crystal & space group & theory & bulk modulus B0 [GPa] \\
\hline
NaRhSe2 & R3m & GGA-PBEsol & 59 \\
C5H10F2N2 & C2/c, No. 15 & r2SCAN+rVV10 & 12 \\
CoPSe & Pmn2_1, No. 31 & MACE-MPA-0 (machine-learned potential) & 142 \\
InAl3TeSe3 & Cm, No. 8 & rVV10 & 28 \\
Bi2Fe2O7 & Ima2, No. 46 & r²SCAN & 115 \\
PbCdSn2S4 & P2/m & PET-OMAD-S (machine-learned potential) & 61 \\
Mg2CdZnTe4 & Pmm2 & GGA-PBEsol & 40 \\
Pa2GeTe & R-3m, No. 166 & r2SCAN+rVV10 & 103 \\